DFT results

When tetragonal Sr3Ru2O7 is calculated with MACE-MPA-0 (machine-learned potential), the cell volume V is 324.1 Å³ and the number of formula units Z is 2.